Calculated properties

r2SCAN gives brannerite-type MgV2O6 in C2/m (at 600 K) an upper cut-off frequency enclosing 50% of the integrated spectral thermal conductivity κ(ω) of 135 1/cm and an upper cut-off frequency enclosing 90% of the integrated spectral thermal conductivity κ(ω) of 743 1/cm.

r2SCAN predicts that FeGa2S4 in I-42m (at 600 K) has an upper cut-off frequency enclosing 50% of the integrated spectral thermal conductivity κ(ω) of 51 1/cm and an upper cut-off frequency enclosing 90% of the integrated spectral thermal conductivity κ(ω) of 108 1/cm.

r2SCAN+rVV10 predicts that PtSnSe4 in #12 (at T = 600 K) has an upper cut-off frequency enclosing 50% of the integrated spectral thermal conductivity κ(ω) of 53 1/cm and an upper cut-off frequency enclosing 90% of the integrated spectral thermal conductivity κ(ω) of 106 1/cm.

r2SCAN+rVV10 gives LaScTe3 in #62 (at T = 300 K) an upper cut-off frequency enclosing 50% of the integrated spectral thermal conductivity κ(ω) of 33 1/cm and an upper cut-off frequency enclosing 90% of the integrated spectral thermal conductivity κ(ω) of 121 1/cm.

r2SCAN gives LaMg2VN4 in #31 (at T = 300 K) an upper cut-off frequency enclosing 50% of the integrated spectral thermal conductivity κ(ω) of 57 1/cm and an upper cut-off frequency enclosing 90% of the integrated spectral thermal conductivity κ(ω) of 237 1/cm.

r2SCAN+rVV10 predicts that K2CuNbSe4 in Fddd (at 300 K) has an upper cut-off frequency enclosing 50% of the integrated spectral thermal conductivity κ(ω) of 35 1/cm and an upper cut-off frequency enclosing 90% of the integrated spectral thermal conductivity κ(ω) of 110 1/cm.

r2SCAN predicts that Ca2BiAlO6 in #14 (at T = 600 K) has an upper cut-off frequency enclosing 50% of the integrated spectral thermal conductivity κ(ω) of 67 1/cm and an upper cut-off frequency enclosing 90% of the integrated spectral thermal conductivity κ(ω) of 263 1/cm.

r2SCAN gives ZnAlAsS in #160 (at T = 600 K) an upper cut-off frequency enclosing 50% of the integrated spectral thermal conductivity κ(ω) of 53 1/cm and an upper cut-off frequency enclosing 90% of the integrated spectral thermal conductivity κ(ω) of 114 1/cm.

r2SCAN+U gives α-FeF3 (at T = 600 K) an upper cut-off frequency enclosing 50% of the integrated spectral thermal conductivity κ(ω) of 85 1/cm and an upper cut-off frequency enclosing 90% of the integrated spectral thermal conductivity κ(ω) of 335 1/cm.

r2SCAN+U gives SrMn3(P2O7)2 in #14 (at T = 600 K) an upper cut-off frequency enclosing 50% of the integrated spectral thermal conductivity κ(ω) of 58 1/cm and an upper cut-off frequency enclosing 90% of the integrated spectral thermal conductivity κ(ω) of 191 1/cm.

r2SCAN gives La4Ti3O12 in #148 (at T = 600 K) an upper cut-off frequency enclosing 50% of the integrated spectral thermal conductivity κ(ω) of 65 1/cm and an upper cut-off frequency enclosing 90% of the integrated spectral thermal conductivity κ(ω) of 326 1/cm.

r2SCAN+rVV10 predicts that ScSiSe3 in #148 (at T = 300 K) has an upper cut-off frequency enclosing 50% of the integrated spectral thermal conductivity κ(ω) of 49 1/cm and an upper cut-off frequency enclosing 90% of the integrated spectral thermal conductivity κ(ω) of 96 1/cm.